Computed values

With r2SCAN+rVV10, we obtain for LuNaP₂Se₆ (P3̄1c) an E_f of -0.9 eV/atom.
With DFT-r2SCAN, we obtain for NaLa(CO3)2 (Pmc21) an optical dielectric constant of 2.91, an ionic dielectric constant of 6.25, an optical refractive index of 1.71, a linear birefringence of 0.133, an electronic zero-frequency reflectivity R(0) of 0.068 and an electronic polarizability of 11.1 Å³ per formula unit.
With DFT-HSE06, we obtain for InCu₄Dy (F4̄3m) an intrinsic S at T = 300 K (DOS scattering model) of -101 μV/K, an intrinsic S at T = 600 K (DOS scattering model) of -82 μV/K and an intrinsic S at T = 900 K (DOS scattering model) of -66 μV/K.
With DFT-r2SCAN, we obtain for CdCu₄Yb (F4̄3m) an E_f of -0.2 eV/atom.
In the lab, unstrained PdS (P42/m) shows a band gap of 1.6 eV. Calculations on PdS (P6₃/mmc) (+2% (0001) biaxial strain, out-of-plane dimension fixed) with DFT (LDA) yield a theoretical bandgap of 0.0 eV.
With r2SCAN+rVV10, we obtain for SmKTe₂ (R3̄m) (temperature: 300 K) a phononic part of the thermal conductivity of 3.0 W m⁻¹ K⁻¹, a phonon thermal conductivity of the isotopically pure crystal of 3.1 W m⁻¹ K⁻¹, a phonon thermal conductivity κph in grains of size 100 nm of 2.4 W m⁻¹ K⁻¹, a phonon thermal diffusivity of 2.6 mm²/s, a CV/V of 1.13 MJ/(m³ K) and an anharmonic phonon line width in % of frequency (heat-capacity-weighted average) of 1.4.
With DFT-r2SCAN, we obtain for Fe₂Hf₂Ge₂C (C2/m) an average QTAIM charge of Hf of 1.72 e, an average QTAIM charge of Fe of 0.24 e, an average QTAIM charge of Ge of -1.05 e and an average QTAIM charge of C of -1.81 e.
With r2SCAN+rVV10 with HSE06 band edges, we obtain for substitutional F on the Te site in GaCuTeSe (Cc) (growth conditions giving the lowest defect formation energy) a defect formation enthalpy with the Fermi energy at midgap of 2.11 eV.
With AFQMC, we obtain for SiH₃Cl (Cmc2₁) a cohesive energy per atom of 3.029 eV/atom.
With r2SCAN+U, we obtain for IrMnBa₂O₆ (Fm3̄m) an unsigned on-site spin magnetic moment (Mn, w/ SOC) of 4.12 μB, an unsigned on-site spin magnetic moment (Ir, w/ SOC) of 1.00 μB, an unsigned on-site spin magnetic moment (O, w/ SOC) of 0.15 μB and a net spin magnetisation including spin-orbit coupling of 2.15 μB per formula unit.
Calculations on Re₃Pr₂B₆ (C2/c) with DFT-r2SCAN yield an E_f of -0.5 eV/atom.
With DFT-r2SCAN, we obtain for MnHf (Fd3̄m) a shear modulus of elasticity of 75 GPa and an elastic modulus of 180 GPa.